Simulation summary

PET-OMat-S (machine-learned potential) predicts that SnHg5S6 in P2/m has a unit cell volume (Z = 1) of 270.9 Å³. PBE+U predicts that Sr2HfTiO6 in I4/m has a cell volume V of 263.1 Å³ and a number of formula units Z of 2.